DFT results

monoclinic Hf2ZrS6 in C2/m, No. 12 | r2SCAN+rVV10 | layer ionisation energy 6.74 eV | layer electron affinity 5.18 eV | layer thickness between outermost nuclei 2.88 Å | layer strain when freed 0.0 % | layer spacing in the crystal 6.01 Å | shortest contact between layers 3.75 Å